{"compound": "Li3In3SiTe4Se4(110)", "space_group": "P2", "method": "r2SCAN+rVV10", "surface formation energy [J m⁻²]": 0.45}
{"compound": "Ni2Mo3O8", "space_group": "P63mc", "system": "(0001) surface", "method": "r²SCAN", "remark": "may be polar", "surface formation energy [J m⁻²]": 1.01}
{"compound": "Sr4InO5", "space_group": "I4", "system": "(110) surface", "method": "r²SCAN", "remark": "perhaps lowered by a distortion", "surface formation energy [J m⁻²]": 0.51}
{"compound": "Sc6RuCo(100)", "space_group": "I4/mmm", "system": "4.4 Å thick film", "method": "HSE06", "remark": "doubtful: it includes the strain energy of another functional's geometry", "surface formation energy [J m⁻²]": 1.37}
{"compound": "TaPt2Ni(100)", "space_group": "Pmmn", "system": "6.6 Å thick film", "method": "PBEsol", "surface formation energy [J m⁻²]": 2.31}
{"compound": "orthorhombic ZnSnN2", "space_group": "Pna21", "system": "(110) surface", "method": "r2SCAN+rVV10", "surface formation energy [J m⁻²]": 1.78}
{"compound": "K2Fe(SO4)2·6H2O(10-2)", "space_group": "P21/c", "system": "outermost layer half a plane of H, subsurface half a plane of H and H", "method": "r2SCAN+U", "surface formation energy [J m⁻²]": 0.26}
{"compound": "L12 TiIr3", "space_group": "Pm-3m", "system": "(111) surface, 11.1 Å film", "method": "LDA", "remark": "doubtful: it includes the strain energy of another functional's geometry", "surface formation energy [J m⁻²]": 3.00}
{"compound": "Ta4CoSi(100)", "space_group": "I422", "system": "6.1 Å thick film", "method": "r²SCAN", "surface formation energy [J m⁻²]": 3.33}
{"compound": "AgCu2SbTe4(105)", "space_group": "I-42m", "method": "r2SCAN+rVV10", "remark": "perhaps lowered by a distortion", "surface formation energy [J m⁻²]": 0.46}
{"compound": "TaFeAs(013)", "space_group": "Pnma", "method": "r²SCAN", "surface formation energy [J m⁻²]": 1.48}
{"compound": "Sr2Zn2As3(001)", "space_group": "C2/m", "system": "outermost layer Sr, subsurface As", "method": "r²SCAN", "surface formation energy [J m⁻²]": 0.77}
{"compound": "Hf2Ni3P3(100)", "space_group": "Pnma", "system": "NM calculation", "method": "r²SCAN", "surface formation energy [J m⁻²]": 1.93}
{"compound": "CsK2LiGe2Si2(111)", "space_group": "Cmcm", "method": "r²SCAN", "surface formation energy [J m⁻²]": 0.29}
{"compound": "TiS(10-11)", "space_group": "P-6m2", "method": "r²SCAN", "surface formation energy [J m⁻²]": 1.57}
{"compound": "Ti2VIn", "space_group": "P4/mmm", "system": "(101) surface, ending in half a plane of V over Ti", "method": "r²SCAN", "surface formation energy [J m⁻²]": 1.87}
{"compound": "CdSbP", "space_group": "C2", "system": "(11-2) surface", "method": "r2SCAN+rVV10", "surface formation energy [J m⁻²]": 0.59}
{"compound": "SnZrBr6(11-20)", "space_group": "R-3", "system": "10.2 Å thick film", "method": "HISS", "remark": "doubtful: it includes the strain energy of another functional's geometry", "surface formation energy [J m⁻²]": 0.12}
{"compound": "Mg2HgZnS4(001)", "space_group": "I-42m", "method": "r2SCAN+rVV10", "surface formation energy [J m⁻²]": 0.80}
{"compound": "Hg2SiO4(001)", "space_group": "Fddd", "method": "r²SCAN", "surface formation energy [J m⁻²]": 0.35}
{"compound": "La3CoSi2(101)", "space_group": "Pnma", "method": "r²SCAN", "surface formation energy [J m⁻²]": 0.69}
{"compound": "Ca2PaN3", "space_group": "Cmcm", "system": "(111) surface", "method": "r²SCAN", "surface formation energy [J m⁻²]": 0.68}
{"compound": "La2Au4Ag3(001)", "space_group": "Fmmm", "system": "21.7 Å thick film", "method": "r2SCAN+SOC", "remark": "doubtful: it includes the strain energy of another functional's geometry", "surface formation energy [J m⁻²]": 0.88}
{"compound": "CaIrO3(101)", "space_group": "Pnma", "method": "r²SCAN", "surface formation energy [J m⁻²]": 1.50}